Computed values

crystal  space group  functional  result
Ti<sub>2</sub>SnP<sub>3</sub>O<sub>12</sub>  R-3c  r²SCAN+U  shear modulus 59.3 GPa; Young's modulus 155 GPa; Poisson ratio 0.31; density 3.46 g/cm³; hydrostatic bulk modulus 134 GPa; universal anisotropy index 0.05
GaTeSe<sub>2</sub>  P1  r²SCAN+rVV10  shear modulus 9.7 GPa; Young's modulus 24.7 GPa; Poisson ratio 0.27; density 4.95 g/cm³; hydrostatic bulk modulus 17.7 GPa; universal anisotropy index 1.9
AsTeS2  P1  r²SCAN+rVV10  shear modulus 5.2 GPa; Young's modulus 12.8 GPa; Poisson ratio 0.24; density 3.81 g/cm³; hydrostatic bulk modulus 7.1 GPa; universal anisotropy index 6.4
Sc2AlGe2  Immm  DFT (r2SCAN)  shear modulus 58.3 GPa; Young's modulus 145 GPa; Poisson ratio 0.24; density 4.72 g/cm³; hydrostatic bulk modulus 94.3 GPa; universal anisotropy index 0.32
ZnAu<sub>6</sub>Pd  I4/mmm  DFT (r2SCAN)  shear modulus 19.4 GPa; Young's modulus 55.9 GPa; Poisson ratio 0.44; density 16.8 g/cm³; hydrostatic bulk modulus 149 GPa; universal anisotropy index 1.6
ZnPdLaSi<sub>2</sub>  I-4m2  DFT (r2SCAN)  shear modulus 66.5 GPa; Young's modulus 167 GPa; Poisson ratio 0.25; density 6.69 g/cm³; hydrostatic bulk modulus 113 GPa; universal anisotropy index 0.22
Nb<sub>3</sub>PaO<sub>6</sub>  R-3  DFT (r2SCAN)  shear modulus 52 GPa; Young's modulus 138 GPa
Zn<sub>4</sub>Au<sub>2</sub>Cu<sub>3</sub>  C2/m  DFT (r2SCAN)  shear modulus 33.0 GPa; Young's modulus 91.6 GPa; Poisson ratio 0.39; density 11.3 g/cm³; hydrostatic bulk modulus 137 GPa; universal anisotropy index 3.1
Au<sub>3</sub>Sc<sub>2</sub>Y  P4/mmm  DFT (r2SCAN)  shear modulus 37.8 GPa; Young's modulus 102 GPa; Poisson ratio 0.34; density 10.4 g/cm³; hydrostatic bulk modulus 109 GPa; universal anisotropy index 0.22
La2Cu2O5  P-1  DFT (r2SCAN)  shear modulus 61.8 GPa; Young's modulus 162 GPa; Poisson ratio 0.31; density 6.93 g/cm³; hydrostatic bulk modulus 143 GPa; universal anisotropy index 0.21
Hf<sub>3</sub>Ge<sub>2</sub>N<sub>2</sub>  P-3m1  DFT (r2SCAN)  shear modulus 92 GPa; Young's modulus 234 GPa
AuTe2S  P-1, #2  r²SCAN+rVV10  shear modulus 9.0 GPa; Young's modulus 23.4 GPa; Poisson ratio 0.29; density 7.53 g/cm³; hydrostatic bulk modulus 16.5 GPa; universal anisotropy index 6.8
SnAu<sub>2</sub>Ba<sub>2</sub>  Immm  DFT (r2SCAN)  shear modulus 18.8 GPa; Young's modulus 49.6 GPa; Poisson ratio 0.32; density 8.57 g/cm³; hydrostatic bulk modulus 44.5 GPa; universal anisotropy index 0.19
KTb2CuS4  Cmcm, #63  DFT (r2SCAN)  shear modulus 34.5 GPa; Young's modulus 86.4 GPa; Poisson ratio 0.25; density 4.97 g/cm³; hydrostatic bulk modulus 57.6 GPa; universal anisotropy index 0.31
MoPd15Be16  Fm-3m  DFT-PBEsol  shear modulus 82.7 GPa; Young's modulus 217 GPa
Bi8Te3  R-3m  r²SCAN+rVV10  shear modulus 19.6 GPa; Young's modulus 49.5 GPa; Poisson ratio 0.27; density 8.85 g/cm³; hydrostatic bulk modulus 33.1 GPa; universal anisotropy index 2.4